{"formula": "caesium germanium iodide (CsGeI3)", "sg": "Pmn21, No. 31", "xc": "HSE06 with spin-orbit coupling", "HSE06 conduction-band-edge Rashba constant [eV Å]": 2.04, "single-axis share of the spin texture at the conduction band minimum in HSE06 [%]": 99, "HSE06-calculated overall uniaxial share of spin polarisation at the conduction band edge [%]": 88, "valley splitting energy at the top of the valence band with the HSE06 hybrid functional [meV]": 0.000, "HSE06+SOC band gap indirectness (E_dir − Eg) [eV]": 0.02}